tetragonal Mo2LaSi2C (P4/mmm, No. 123) / HSE06 / conventional cell volume (Z = 1): 96.76 Å³
tetragonal FeCe2O4 (I4/mmm, No. 139) / r2SCAN (remark: doubtful) / volume of the unit cell (14 atoms): 183.0 Å³
trigonal Ga2Zn2ScSr (P-3m1, No. 164) / r2SCAN / unit-cell volume (6 atoms): 125.2 Å³
triclinic SnCd2Ag6 (P-1, No. 2) / r2SCAN+rVV10 / conventional cell volume (Z = 2): 328.5 Å³ / volume per atom: 18.25 Å³
orthorhombic NiIrSi2 (Pmc21, No. 26) / MACE-MPA-0 (machine-learned potential) / unit cell volume (Z = 2): 106.4 Å³
hexagonal Zr12C6As2PSe3 (P-62m, No. 189) / HSE06 / unit-cell volume: 387.0 Å³ / number of formula units Z: 1
cubic NiCeGe (F-43m, No. 216) / r2SCAN / cell volume V (12 atoms): 237.6 Å³
cubic W2MoTa (Fm-3m, No. 225) / optB88-vdW / cell volume: 263.6 Å³ / number of atoms in the cell: 16 / volume per atom: 16.47 Å³